[DFT-r2SCAN] HgRu2Lu3 in P4/mmm: Lu–Ru nearest-neighbor distance = 2.83 Å, Lu–Hg nearest-neighbor distance = 3.16 Å
[r2SCAN+U] UCeBa2O6 in I4/m: U–O nearest-neighbor distance = 2.16 Å, Ce–O nearest-neighbor distance = 2.35 Å, Ba–O nearest-neighbor distance = 2.79 Å